Computed values

Compound, Space group, Case, Theory, net magnetic moment μ [μ_B/atom], expt.
monoclinic Ni3Cu4(001) surface, No. 12, film thickness 10.4 Å, r²SCAN+rVV10, 0.23, -
orthorhombic MnNi5, No. 38, -, HISS, 1.34, -
Fe8Co7Ni, Pm-3m, -, r2SCAN, 2.36, -
orthorhombic Mg14TiVO16, No. 47, -, r²SCAN+U, 0.00, -
orthorhombic CaCuO2, No. 65, -, r²SCAN+U, 0.00, -
orthorhombic Sc4O4Se3, No. 38, -, r2SCAN, 0.00, -
rhombohedral Sr3AgPtO6, No. 167, -, r2SCAN, 0.00, -
trigonal FeCo4, No. 164, -, HSE06, 2.05, Fe0.2Co0.8 (alloy): saturation moment per atom = 1.95 μB